Simulation summary

Task: estimate the PET-MAD-S 1.6 (machine-learned potential) result for a PbVO3Cl(001) slab (Pnma, orthorhombic) (7.1-Å-thick slab).
Answer: γ_surf 0.25 J/m²